DFT results

Q: What does DFT-r2SCAN give for Sn3AlTi2 (Amm2)?
A: The resistivity–mean free path product along the worst axis is 39.4 ×10⁻¹⁶ Ω m².

Q: What does DFT-r2SCAN give for Ni2LaGe (P6_3/mmc)?
A: The resistivity–mean free path product along the worst axis is 32.4 ×10⁻¹⁶ Ω m².

Task: estimate the DFT-r2SCAN result for La2NbRh3As4 (P-4m2).
Answer: resistivity–mean free path product along the worst axis 104 ×10⁻¹⁶ Ω m² and degree of transport spin polarisation 3 %

Q: What does r2SCAN+rVV10 give for AgK2GeBr6 (P2_1/c)?
A: The resistivity–mean free path product along the worst axis is 69.8 ×10⁻¹⁶ Ω m².